{"formula": "ZrNbC2", "sg": "P4/mmm", "case": "1 + 1 superlattice", "xc": "PBEsol", "formation energy [eV per atom]": -0.8}